Formula; Space group; Case; Method; HSE06+D4 adsorption energy of hydrogen [eV]; HSE06+D4 adsorption energy of nitrogen [eV]; Hydrogen adsorption energy minus nitrogen adsorption energy using HSE06 with the D4 dispersion correction [eV]
ScHf₄N₅; I4/m; (001) facet; the study of adsorption in HSE06+D4 (starting from r2SCAN's structures); -0.64; 0.50; -1.14